compound; space group; system; theory; remark; result
BaTiMnBi2O; Pmmm; -; r2SCAN; doubtful: two programs disagree under PBEsol; lattice constant b 4.460 Å
monoclinic Au2HgSiS3Se; Cm, monoclinic; -; PBEsol; doubtful; "lattice constant b 7.751 Å; lattice constant c 6.857 Å; mean distance from the Au site to its 4 nearest neighbours 2.639 Å"
monoclinic Ge2STe3; Cm, monoclinic; +1.6% biaxial strain parallel to (001); r2SCAN+D3(BJ); -; lattice constant b 6.494 Å